[r2SCAN+rVV10 shifted to the HSE06 gap] Tl2Hg3Se4 (C2/c): n (λ = 589 nm, E at 25° to a) = 3.58, index of refraction at 589 nm for light polarized 51° from the c-axis = 3.71, index of refraction along b at a wavelength of 589 nm = 3.76
[r2SCAN shifted to the HSE06 gap] AcAgF4 (P4/mmm): ordinary index no at 589 nm (E ⊥ c) = 1.59, refractive index nc at 589 nm = 1.58
[r2SCAN+rVV10 shifted to the HSE06 gap] 2H-PbI2: ordinary index no at 589 nm (E ⊥ c) = 2.68, refractive index nc at 589 nm = 2.62; vs lab value: refractive index = 2.8 (at 589 nm, in the basal plane), refractive index = 2.13 (at 589 nm, along c)
[r2SCAN shifted to the HSE06 gap] Na2NdBiS4 (P2/m): refractive index at 589 nm for light polarized nearly perpendicular to the ab plane = 2.59, n (λ = 589 nm, E at 4° to a) = 2.81, index of refraction along b at a wavelength of 589 nm = 2.85
[r2SCAN shifted to the HSE06 gap+SOC] CsK3Cd2Pb2 (Pm): index of refraction at 589 nm for light polarized 52° from the c-axis = 3.95, index of refraction along b at a wavelength of 589 nm = 3.51, n (λ = 589 nm, E at 38° to a) = 2.47
[r2SCAN+rVV10 shifted to the HSE06 gap] C26H16N6 (P-1): principal refractive index at 589 nm (34° from b) = 1.56, index of refraction at 589 nm for light polarized 36° from the c-axis = 1.97, n (λ = 589 nm, E at 43° to a) = 2.12
[r2SCAN shifted to the HSE06 gap] Cs2Pd(NO2)2Cl2 (P-1): principal refractive index at 589 nm (49° from b) = 1.63, index of refraction at 589 nm for light polarized 13° from the c-axis = 1.75, n (λ = 589 nm, E at 45° to a) = 1.85
[r2SCAN+rVV10 shifted to the HSE06 gap] InGaS3 (C2/m): n (λ = 589 nm, E at 11° to a) = 2.55, index of refraction along b at a wavelength of 589 nm = 2.71, index of refraction at 589 nm for light polarized 15° from the c-axis = 2.79
[r2SCAN+U+rVV10 shifted to the HSE06 gap] ordered K0.5Li0.5FeCl4 (C2/m): n (λ = 589 nm, E at 13° to a) = 1.80, index of refraction along b at a wavelength of 589 nm = 1.81, index of refraction at 589 nm for light polarized 20° from the c-axis = 1.85
[r2SCAN shifted to the HSE06 gap+SOC] matlockite-type CaIF: ordinary index no at 589 nm (E ⊥ c) = 1.99, refractive index nc at 589 nm = 1.88
[r2SCAN+U shifted to the HSE06 gap] BaTm2CoO5 (Pnma): a-axis refractive index at 589 nm = 2.07, index of refraction along b at a wavelength of 589 nm = 2.03, refractive index nc at 589 nm = 2.05
[r2SCAN+U shifted to the HSE06 gap] PbNiCo3O8 (C2/m): RI (λ = 589 nm, close to the ac-plane normal) = 3.00, index of refraction at 589 nm for light polarized 10° from the c-axis = 3.12, refractive index at 589 nm for light polarized almost perpendicular to the bc plane = 4.08